Calculations on Ti3RuAg4 [No. 123] with PBEsol+DMFT yield a largest local d moment surviving at long times in the paramagnet of 0.662 μB, a largest equal-time local magnetic moment of any d shell of 1.787 μB and a quasiparticle mass renormalisation of 1.427. With PBEsol+DMFT, we obtain for a neutral tungsten antisite on the chromium site (WCr) in WCr4Al [No. 216] (supercell size: 24 atoms) a largest local d moment surviving at long times in the paramagnet of 0.140 μB and a largest equal-time local magnetic moment of any d shell of 1.914 μB.